Computed values

- AlGaAg2Te4 in I-4, No. 82: r2SCAN+rVV10 ΔE_f -0.35 eV/atom
- Hf2C in Pnma, No. 62: SevenNet-l3i5 (machine-learned potential) ΔE_f -0.72 eV/atom